First-principles data

formula, symmetry, measured, method, remark, bulk modulus divided by modulus of rigidity, speed of sound (longitudinal) [km s⁻¹], sound velocity v_T (shear mode) [km s⁻¹], average sound velocity [km s⁻¹], Debye temperature θ_D [K], "κ_ph,min [W/(m·K)]"
α-F2Sn, -, "Debye temperature = 198.4 K (monoclinic, single crystal, 293 K, from elastic constants, from Hill average velocities)", r²SCAN, -, 1.37, 2.68, 1.63, 1.80, 206, 0.49
SnZn12, #139, -, r²SCAN, "metallic, and in good metals electrons carry most of the heat", 2.50, 4.08, 2.08, 2.33, 278, 0.73
Ga2Te4Zn, #121, -, r²SCAN+rVV10, -, 1.69, 3.50, 2.02, 2.24, 215, 0.43
AuBO3, P21/c, -, r²SCAN+rVV10, -, 2.37, 4.15, 2.16, 2.41, 318, 0.92